DFT results

1. TeZn: PET-OMAD-S (machine-learned potential) volume of the unit cell (Z = 4) 224.1 Å³
2. CrNbTe5 (space group #11): PET-OMat-S (machine-learned potential) volume of the unit cell (Z = 2) 395.5 Å³